Simulation summary

Compound & Symmetry & System & measured & Theory & Result \\
\hline
Cu2ZnMnS4 & I-42m & - & - & r²SCAN & E above hull 33 meV/atom; energy of cohesion 3.68 eV atom⁻¹; total DOS at the Fermi energy 0.34 per eV per atom; Sommerfeld parameter γ from the bare DOS at E$_{F}$ 6.48 mJ/(mol K²); mass per unit volume 4.20 g cm⁻³ \\
LaPdAl$_{3}$ & Pnma & - & - & r²SCAN & E above hull 47 meV/atom; energy of cohesion 4.46 eV atom⁻¹; total DOS at the Fermi energy 0.37 per eV per atom; Sommerfeld parameter γ from the bare DOS at E$_{F}$ 4.40 mJ/(mol K²); mass per unit volume 5.37 g cm⁻³ \\
Ba$_{3}$Rh$_{6}$PtB$_{2}$ & R$\bar{3}$m & - & - & r²SCAN & E above hull 0.0 meV/atom; energy of cohesion 5.19 eV atom⁻¹; total DOS at the Fermi energy 0.47 per eV per atom; Sommerfeld parameter γ from the bare DOS at E$_{F}$ 13.2 mJ/(mol K²); mass per unit volume 9.79 g cm⁻³; energy of formation including the spin-orbit interaction -0.452 eV atom⁻¹ \\
Y$_{3}$RuIr$_{2}$In$_{2}$Sn & Amm2 & - & - & r²SCAN & E above hull 19 meV/atom; energy of cohesion 5.28 eV atom⁻¹; total DOS at the Fermi energy 0.67 per eV per atom; Sommerfeld parameter γ from the bare DOS at E$_{F}$ 14.22 mJ/(mol K²); mass per unit volume 9.60 g cm⁻³; energy of formation including the spin-orbit interaction -0.716 eV atom⁻¹ \\
Nb4NiC2 & Cmcm & - & - & r²SCAN & E above hull 21 meV/atom; energy of cohesion 7.04 eV atom⁻¹; total DOS at the Fermi energy 0.59 per eV per atom; Sommerfeld parameter γ from the bare DOS at E$_{F}$ 9.73 mJ/(mol K²); mass per unit volume 8.02 g cm⁻³ \\
La3Pd4Al2 & C2/m & - & - & r²SCAN & E above hull 25 meV/atom; energy of cohesion 4.78 eV atom⁻¹; total DOS at the Fermi energy 0.64 per eV per atom; Sommerfeld parameter γ from the bare DOS at E$_{F}$ 13.50 mJ/(mol K²); mass per unit volume 7.36 g cm⁻³ \\
Ca10Bi3Sb3 & P-62m & - & - & r2SCAN+rVV10 & E above hull 12 meV/atom; energy of cohesion 3.50 eV atom⁻¹; total DOS at the Fermi energy 0.10 per eV per atom; Sommerfeld parameter γ from the bare DOS at E$_{F}$ 3.7 mJ/(mol K²); mass per unit volume 4.63 g cm⁻³; energy of formation including the spin-orbit interaction -1.098 eV atom⁻¹ \\
WCoIr$_{2}$ & Cmcm & - & - & r²SCAN & E above hull 25 meV/atom; energy of cohesion 6.99 eV atom⁻¹; total DOS at the Fermi energy 0.49 per eV per atom; Sommerfeld parameter γ from the bare DOS at E$_{F}$ 4.64 mJ/(mol K²); mass per unit volume 19.03 g cm⁻³; energy of formation including the spin-orbit interaction -0.248 eV atom⁻¹ \\
MnPd$_{2}$Cu$_{3}$ & Fddd & - & - & r²SCAN & E above hull 55 meV/atom; energy of cohesion 4.05 eV atom⁻¹; total DOS at the Fermi energy 0.33 per eV per atom; Sommerfeld parameter γ from the bare DOS at E$_{F}$ 4.62 mJ/(mol K²); mass per unit volume 9.58 g cm⁻³ \\
cadmium germanium phosphide chalcopyrite (CdGeP2) & - & - & linear thermal expansion coefficient = 3.2 10⁻⁶/K (300 K), standard entropy = 135.6 J/(mol K) & GGA-PBEsol & lowest optical phonon frequency at Γ (imaginary shown as negative) 59.41 cm^-1; linear CTE α$_{avg}$ (300 K) 4.937 ppm/K; macroscopic Grüneisen parameter at 300 K 0.654; constant-pressure heat capacity at 300 K 89.40 J/(mol K); 298.15 K entropy 121.76 J/(mol K) \\
infinite-layer SrCuO2 & P4/mmm & - & - & r²SCAN & lowest optical phonon frequency at Γ (imaginary shown as negative) 152.2 cm^-1; linear CTE α$_{avg}$ (300 K) 12.27 ppm/K; macroscopic Grüneisen parameter at 300 K 1.600; constant-pressure heat capacity at 300 K 88.32 J/(mol K); 298.15 K entropy 95.76 J/(mol K) \\
lanthanum monotelluride (LaTe) & Fm$\bar{3}$m & element: La, at: L & - & a learned potential, harmonic, at constant volume, without any electrons' part, on a structure that the potential relaxed and DFT didn't & harmonic heat capacity at 298 K by a learned potential 48.8 J/(mol K) \\
Fe$_{2}$Co$_{4}$GaSi & R$\bar{3}$m & - & - & r²SCAN & E above hull 0.0 meV/atom; energy of cohesion 4.82 eV atom⁻¹; total DOS at the Fermi energy 0.16 per eV per atom; Sommerfeld parameter γ from the bare DOS at E$_{F}$ 3.04 mJ/(mol K²); mass per unit volume 8.28 g cm⁻³ \\
NiAu3As8 & R-3 & - & - & r²SCAN & E above hull 38 meV/atom; energy of cohesion 3.22 eV atom⁻¹; total DOS at the Fermi energy 0.42 per eV per atom; Sommerfeld parameter γ from the bare DOS at E$_{F}$ 11.8 mJ/(mol K²); mass per unit volume 9.05 g cm⁻³; energy of formation including the spin-orbit interaction -0.079 eV atom⁻¹ \\
Sc$_{3}$Ag$_{2}$Ga & P4/mmm & - & - & r²SCAN & E above hull 21 meV/atom; energy of cohesion 3.85 eV atom⁻¹; total DOS at the Fermi energy 0.61 per eV per atom; Sommerfeld parameter γ from the bare DOS at E$_{F}$ 8.58 mJ/(mol K²); mass per unit volume 5.96 g cm⁻³ \\
CaNi$_{2}$Zn$_{4}$ & I4/mmm & - & - & r²SCAN & E above hull 94 meV/atom; energy of cohesion 2.67 eV atom⁻¹; total DOS at the Fermi energy 0.54 per eV per atom; Sommerfeld parameter γ from the bare DOS at E$_{F}$ 8.89 mJ/(mol K²); mass per unit volume 6.86 g cm⁻³ \\